Computed values

formula	functional	unit cell volume (hexagonal axes) [Å³]	number of atoms in the cell
3R-CuO2Y	DFT (PBE)	188.8	12